* Sn$_3$SiO$_8$ (Cmmm): LDA conventional cell volume 262.8 Å³, number of atoms in the cell 24
* Zr$_3$SnO$_8$ (I$\bar{4}$2m): PBE cell volume 280.2 Å³, number of formula units Z 2
* MgTa$_2$O$_6$ (Imm2): HSE06 conventional cell volume (18 atoms) 216.7 Å³
* BaSrZr2O6 (R3m): MACE-MPA-0 (machine-learned potential) cell volume V (hexagonal axes) 454.1 Å³, number of formula units Z 3, volume per atom 15.14 Å³